Q: What does MACE-MPA-0 (machine-learned potential) give for Zn3Sb2 [P-3m1]?
A: The shear modulus (Hill average) is 15.45 GPa, the Young's modulus (Hill average) is 41.72 GPa, the elastic constant C11 is 64.49 GPa, the elastic constant C12 is 38.45 GPa, the elastic constant C13 is 31.69 GPa and the elastic constant C33 is 86.04 GPa.

Task: estimate the r2SCAN+rVV10 result for Mg3Sc3Au2 [P-62m].
Answer: density of states within about 0.2 eV of the Fermi level 0.744 states/eV per atom